{"formula": "amorphous 66HfO2-34ZrO2 (mol%)", "xc": "r²SCAN+rVV10", "remark": "a learned potential made the glass", "mass density ρ_m [g cm⁻³]": 8.01}